Calculated properties

Compound & Space group & Theory & Remark & Result \\
\hline
Ca$_{2}$CoGa$_{2}$ & C2/m & r²SCAN & - & unit cell volume 435.2 Å³; number of formula units Z 4 \\
AlB2-type zirconium diboride & - & GGA-PBEsol & - & conventional cell volume 30.23 Å³; number of formula units Z 1 \\
NaFeI$_{4}$ & I-4 & MACE-MPA-0 (machine-learned potential) & not the ground state; doubtful: it relaxed to a cell whose proportions differ from the given one's by over 8% & unit cell volume (Z = 2) 575.5 Å³ \\
CdZn(CO$_{3}$)$_{2}$ & R-3 & r²SCAN & - & unit cell volume (hexagonal axes) 310.8 Å³; number of formula units Z 3; volume per atom 10.36 Å³ \\
MnFeNi6 & P4/mmm & GGA-PBE & - & cell volume V 90.11 Å³; number of formula units Z 1 \\
BaPtSn & P-6m2 & GGA-PBEsol & - & unit cell volume 85.99 Å³; number of atoms in the cell 3 \\
LaB2C2 & P4/mbm & r²SCAN & - & cell volume V 116.2 Å³; number of formula units Z 2 \\
ZrFePd$_{4}$ & F-43m & PET-OMat-S (machine-learned potential) & - & unit cell volume 399.9 Å³; number of atoms in the cell 24; volume per atom 16.66 Å³ \\
Heusler YPd$_{2}$Sn & - & LAK & - & unit cell volume 327.8 Å³; number of formula units Z 4 \\
ZrNiCuSi2 & I-4m2 & HSE & - & conventional cell volume 138.6 Å³; number of atoms in the cell 10; volume per atom 13.86 Å³ \\
Cs$_{2}$HgPdCl$_{6}$ & I4/mmm & HSE & - & unit cell volume 637.8 Å³; number of formula units Z 2 \\
Li$_{2}$GaB$_{2}$ & R-3m & r²SCAN+rVV10 & - & cell volume (hexagonal axes) 182.4 Å³; number of atoms in the cell 15; volume per atom 12.16 Å³ \\